Calculated properties

Calculations on gadolinium disilicate (Gd₂Si₂O₇) [C2/m, #12] (at 20 GPa) with r²SCAN yield a lowest Γ-point phonon frequency excluding acoustic modes (imaginary reported as negative) of 47.84 cm⁻¹.

With HISS, we obtain for SrAg2PbS4 [I-42m] (remark: doubtful: the cells may differ in a second way, such as a distortion that only some of them made, so their differences needn't come from the stated change) a lowest Γ-point phonon frequency excluding acoustic modes (imaginary reported as negative) of 38.47 cm⁻¹.

Calculations on BiSbAlS₄Br [Cm, #8] with rVV10 yield a lowest Γ-point phonon frequency excluding acoustic modes (imaginary reported as negative) of 48.91 cm⁻¹.

Calculations on HgCu₂GeS₂Se₂ [Fmm2, #42] with r²SCAN yield a lowest Γ-point phonon frequency excluding acoustic modes (imaginary reported as negative) of 34.07 cm⁻¹, a mean κ_lat (T = 300 K) of 1.523 W/m-K and an average κL at 300 K (isotopically pure) of 1.530 W/m-K.

Calculations on Al₄Sr₂BaO₉ [R3̄m, #166] with MACE-MPA-0+D3(BJ) (machine-learned potential) yield a lowest Γ-point phonon frequency excluding acoustic modes (imaginary reported as negative) of -73.48 cm⁻¹.

Calculations on La2PtAu [P4/mmm] with HISS yield a lowest Γ-point phonon frequency excluding acoustic modes (imaginary reported as negative) of 49.32 cm⁻¹.

With HSE, we obtain for cubic boron monoarsenide (+2% biaxial strain in the (110) plane) a lowest Γ-point phonon frequency excluding acoustic modes (imaginary reported as negative) of 684.0 cm⁻¹.

Calculations on InAg₂ [Cm, #8] with GGA-PBEsol yield a lowest Γ-point phonon frequency excluding acoustic modes (imaginary reported as negative) of 60.66 cm⁻¹.